{"formula": "MgZnNiF6", "sg": "P-31c", "xc": "r²SCAN+U", "principal component of the electric field gradient at the magnesium site [×10²¹ V/m²]": 0.38, "asymmetry parameter of the electric field gradient at Mg": 0.00, "modulus of the magnesium nuclear quadrupole coupling e²Qq/h [MHz]": 1.84, "highest nuclear quadrupole resonance frequency of magnesium [MHz]": 0.553, "principal component of the electric field gradient at the zinc site [×10²¹ V/m²]": 1.49, "asymmetry parameter of the electric field gradient at Zn": 0.00}
{"formula": "NiRu2Pt2", "sg": "I4/mmm", "xc": "r²SCAN", "principal component of the electric field gradient at the nickel site [×10²¹ V/m²]": 4.35, "asymmetry parameter of the electric field gradient at Ni": 0.00, "modulus of the nickel nuclear quadrupole coupling e²Qq/h [MHz]": 17.0, "highest nuclear quadrupole resonance frequency of nickel [MHz]": 8.51}
{"formula": "In₂Hg₅Se₈", "sg": "I4̄m2", "xc": "r²SCAN+rVV10", "principal component of the electric field gradient at the indium site [×10²¹ V/m²]": -4.33, "asymmetry parameter of the electric field gradient at In": 0.12, "modulus of the indium nuclear quadrupole coupling e²Qq/h [MHz]": 80.9, "highest nuclear quadrupole resonance frequency of indium [MHz]": 13.5}
{"formula": "PuThBr₆", "sg": "R3̄", "xc": "r²SCAN+U", "principal component of the electric field gradient at the thorium site [×10²¹ V/m²]": -1.05, "asymmetry parameter of the electric field gradient at Th": 0.00, "modulus of the thorium nuclear quadrupole coupling e²Qq/h [MHz]": 79.1, "highest nuclear quadrupole resonance frequency of thorium [MHz]": 23.7, "principal component of the electric field gradient at the bromine site [×10²¹ V/m²]": 11.0, "asymmetry parameter of the electric field gradient at Br": 0.38}
{"formula": "CoBa₂Br₆", "sg": "P2₁/c", "xc": "r²SCAN+U+rVV10", "principal component of the electric field gradient at the barium site [×10²¹ V/m²]": 3.41, "asymmetry parameter of the electric field gradient at Ba": 0.86, "modulus of the barium nuclear quadrupole coupling e²Qq/h [MHz]": 19.5, "highest nuclear quadrupole resonance frequency of barium [MHz]": 10.9, "principal component of the electric field gradient at the cobalt site [×10²¹ V/m²]": 8.07, "asymmetry parameter of the electric field gradient at Co": 0.15}
{"formula": "Co₂KS₂", "sg": "I4/mmm", "xc": "r²SCAN", "principal component of the electric field gradient at the potassium site [×10²¹ V/m²]": -1.26, "asymmetry parameter of the electric field gradient at K": 0.00, "modulus of the potassium nuclear quadrupole coupling e²Qq/h [MHz]": 1.83, "highest nuclear quadrupole resonance frequency of potassium [MHz]": 0.915, "principal component of the electric field gradient at the cobalt site [×10²¹ V/m²]": 1.55, "asymmetry parameter of the electric field gradient at Co": 0.00}
{"formula": "BaVP₂O₈", "sg": "C2/m", "xc": "r²SCAN+U", "principal component of the electric field gradient at the barium site [×10²¹ V/m²]": -11.5, "asymmetry parameter of the electric field gradient at Ba": 0.13, "modulus of the barium nuclear quadrupole coupling e²Qq/h [MHz]": 65.7, "highest nuclear quadrupole resonance frequency of barium [MHz]": 32.9, "principal component of the electric field gradient at the vanadium site [×10²¹ V/m²]": 6.05, "asymmetry parameter of the electric field gradient at V": 1}
{"formula": "SnZnTl₂Br₆", "sg": "R3̄", "xc": "r²SCAN+rVV10", "principal component of the electric field gradient at the thallium site [×10²¹ V/m²]": 5.76, "asymmetry parameter of the electric field gradient at Tl": 0.00, "principal component of the electric field gradient at the zinc site [×10²¹ V/m²]": 0.23, "asymmetry parameter of the electric field gradient at Zn": 0.00, "modulus of the zinc nuclear quadrupole coupling e²Qq/h [MHz]": 0.689, "highest nuclear quadrupole resonance frequency of zinc [MHz]": 0.207}